[LDA] Sc2OsCu (P4/mmm): heat of formation = -0.42 eV/atom
[r2SCAN+rVV10] SSeTi (R3m, rhombohedral): heat of formation = -1.40 eV/atom